Simulation summary

crystal, space group, case, method, remark, result
orthorhombic AlGaPt4, "Cmcm, #63", -, r2SCAN meta-GGA, -, plasma frequency 3.58 eV; rms Fermi velocity 4.36 ×10⁵ m/s; resistivity times mean free path 18.4 ×10⁻¹⁶ Ω m²; lowest plasma frequency 3.15 eV; highest plasma frequency 4.16 eV; resistivity times mean free path along best axis 14.8 ×10⁻¹⁶ Ω m²
La2SiO5, P21/c, "Dy on La's site, site 4e at 0.01 0.12 0.23", r²SCAN with HSE06 band edges, further charges may be stable, emission width at 300 K (electron capture at charge +1) 0.65 eV
NbSbO5, C2/c, -, r²SCAN shifted to the HSE06 gap, -, onset of direct absorption at 1 per μm 4.67 eV; calculated onset above band gap 0.84 eV; onset of direct absorption at 10 per μm 5.20 eV; direct absorption at 589 nm 0.00 per μm; efficiency of an ideal solar cell 0.5 μm thick by direct absorption 0.0 %
iridium oxide (101)/CaAgAs(10-10) interface, -, -, r²SCAN+rVV10, this method failed a lab check: work of separation, work of separation 2.03 J/m²
I4/mmm Nd2O2Te(101) on Pmn21 AgCd2GaS4(010), -, -, r²SCAN+rVV10, -, work of separation 1.04 J/m²; shortest distance across 2.23 Å; interface dipole -2.09 eV
ruthenium aluminide (111)/hafnium diselenide (0001) interface, -, -, r²SCAN+rVV10, this method failed a lab check: work of separation, work of separation 1.35 J/m²
tetragonal AcLaO2Se, "I4mm, #107", -, r2SCAN meta-GGA, -, distance to the next valence band 0.00 eV
monoclinic SnZnSbP, "Cc, #9", holes, r²SCAN + SOC, "The undoped crystal's own electrons and holes change the coefficient by 10 μV/K or more up to 10¹⁸ per cm³ at 600 K and up to 10¹⁹ at 900 K, and the second set's often at heavier doping and lower temperature too. Those values hang on the gap, and on giving electrons and holes the same relaxation time. r2SCAN usually makes a gap too narrow. HSE06 gives these bands a gap of 0.91 eV", "highest power factor over relaxation time (with a coefficient of at least 100 microvolt per K, 300 K) 4.0 ×10¹⁰ W/(m K² s); highest power factor over relaxation time (with a coefficient of at least 100 microvolt per K, 600 K) 19 ×10¹⁰ W/(m K² s); highest power factor over relaxation time (with a coefficient of at least 100 microvolt per K, 900 K) 44 ×10¹⁰ W/(m K² s)"